* Cd5(BO3)3F (Cm): r2SCAN mean Bader basin volume V_Bader of Cd 14.4 Å³, mean Bader basin volume V_Bader of B 1.6 Å³, mean Bader basin volume V_Bader of O 13.9 Å³, mean Bader basin volume V_Bader of F 14.4 Å³
* La2Au4Al3Si (P-4m2): r2SCAN mean Bader basin volume V_Bader of La 22.1 Å³, mean Bader basin volume V_Bader of Au 29.5 Å³, mean Bader basin volume V_Bader of Al 8.8 Å³, mean Bader basin volume V_Bader of Si 16.2 Å³
* YFeGe (I4/mmm, #139): r2SCAN mean Bader basin volume V_Bader of Y 16.9 Å³, mean Bader basin volume V_Bader of Fe 14.5 Å³, mean Bader basin volume V_Bader of Ge 25.5 Å³
* LaMgAl (P6₃mc, #186): r2SCAN mean Bader basin volume V_Bader of La 27.1 Å³, mean Bader basin volume V_Bader of Mg 10.2 Å³, mean Bader basin volume V_Bader of Al 44.3 Å³
* C₇H₁₃NO₂ (P1̄, #2): r2SCAN+rVV10 mean Bader basin volume V_Bader of C 7.3 Å³, mean Bader basin volume V_Bader of H 5.5 Å³, mean Bader basin volume V_Bader of O 16.8 Å³, mean Bader basin volume V_Bader of N 12.6 Å³
* K₃Fe₂Cl₈ (P1̄, #2): r2SCAN+U+rVV10 mean Bader basin volume V_Bader of K 22.1 Å³, mean Bader basin volume V_Bader of Fe 12.0 Å³, mean Bader basin volume V_Bader of Cl 34.2 Å³
* Ni4IrPd (P4/mmm): r2SCAN mean Bader basin volume V_Bader of Ni 10.6 Å³, mean Bader basin volume V_Bader of Ir 15.3 Å³, mean Bader basin volume V_Bader of Pd 14.5 Å³
* ordered Cd₀.₅Zn₀.₅Te₀.₅Se₀.₅ (P3m1, #156): r2SCAN+rVV10 mean Bader basin volume V_Bader of Cd 22.6 Å³, mean Bader basin volume V_Bader of Zn 16.5 Å³, mean Bader basin volume V_Bader of Te 39.1 Å³, mean Bader basin volume V_Bader of Se 34.7 Å³
* K₂LiCoH₆ (P3̄m1, #164): r2SCAN mean Bader basin volume V_Bader of K 22.1 Å³, mean Bader basin volume V_Bader of Li 3.4 Å³, mean Bader basin volume V_Bader of Co 11.4 Å³, mean Bader basin volume V_Bader of H 11.3 Å³
* MgNbRh2 (I4/mmm): r2SCAN mean Bader basin volume V_Bader of Mg 5.0 Å³, mean Bader basin volume V_Bader of Nb 13.8 Å³, mean Bader basin volume V_Bader of Rh 21.1 Å³
* ZrPt₅Sb (P4/mmm, #123): r2SCAN mean Bader basin volume V_Bader of Zr 11.3 Å³, mean Bader basin volume V_Bader of Pt 19.0 Å³, mean Bader basin volume V_Bader of Sb 17.6 Å³
* RhPt₂Bi₄ (C2/m, #12): r2SCAN mean Bader basin volume V_Bader of Rh 19.0 Å³, mean Bader basin volume V_Bader of Pt 23.6 Å³, mean Bader basin volume V_Bader of Bi 25.9 Å³
* La2NiRh3Ga4 (P-4m2): r2SCAN mean Bader basin volume V_Bader of La 21.2 Å³, mean Bader basin volume V_Bader of Ni 15.6 Å³, mean Bader basin volume V_Bader of Rh 21.8 Å³, mean Bader basin volume V_Bader of Ga 15.4 Å³
* Sb₂Te₃ (C2/m, #12): r2SCAN+rVV10 mean Bader basin volume V_Bader of Sb 27.3 Å³, mean Bader basin volume V_Bader of Te 37.2 Å³
* MgAg₅Sn (C2/c, #15): r2SCAN mean Bader basin volume V_Bader of Mg 6.7 Å³, mean Bader basin volume V_Bader of Ag 20.4 Å³, mean Bader basin volume V_Bader of Sn 22.8 Å³
* Na₂NpS₃ (C2/m, #12): r2SCAN mean Bader basin volume V_Bader of Na 9.4 Å³, mean Bader basin volume V_Bader of Np 19.1 Å³, mean Bader basin volume V_Bader of S 33.6 Å³
* SrAlRuO6 (P312): r2SCAN mean Bader basin volume V_Bader of Sr 17.6 Å³, mean Bader basin volume V_Bader of Al 3.1 Å³, mean Bader basin volume V_Bader of Ru 8.9 Å³, mean Bader basin volume V_Bader of O 14.5 Å³
* Y₂NiFeO₆ (P2₁/c, #14): r2SCAN+U mean Bader basin volume V_Bader of Y 11.9 Å³, mean Bader basin volume V_Bader of Ni 7.9 Å³, mean Bader basin volume V_Bader of Fe 7.0 Å³, mean Bader basin volume V_Bader of O 11.9 Å³
* LiCuPa₂Se₆ (P1, #1): r2SCAN+rVV10 mean Bader basin volume V_Bader of Li 3.9 Å³, mean Bader basin volume V_Bader of Cu 15.4 Å³, mean Bader basin volume V_Bader of Pa 20.0 Å³, mean Bader basin volume V_Bader of Se 33.5 Å³
* Y₄Ni₂C₅ (Pmm2, #25): r2SCAN mean Bader basin volume V_Bader of Y 14.1 Å³, mean Bader basin volume V_Bader of Ni 14.8 Å³, mean Bader basin volume V_Bader of C 14.0 Å³
* IrSbSe (Pca2₁, #29): r2SCAN mean Bader basin volume V_Bader of Ir 20.0 Å³, mean Bader basin volume V_Bader of Sb 19.9 Å³, mean Bader basin volume V_Bader of Se 20.6 Å³
* HfTa2Sb (Cmcm): r2SCAN mean Bader basin volume V_Bader of Hf 16.7 Å³, mean Bader basin volume V_Bader of Ta 17.9 Å³, mean Bader basin volume V_Bader of Sb 27.1 Å³
* La₂Fe₂C₂N (C2/m, #12): r2SCAN mean Bader basin volume V_Bader of La 19.6 Å³, mean Bader basin volume V_Bader of Fe 10.2 Å³, mean Bader basin volume V_Bader of C 14.3 Å³, mean Bader basin volume V_Bader of N 11.6 Å³
* Ce₂CoSi₃ (P6/mmm, #191): r2SCAN mean Bader basin volume V_Bader of Ce 20.5 Å³, mean Bader basin volume V_Bader of Co 17.2 Å³, mean Bader basin volume V_Bader of Si 19.7 Å³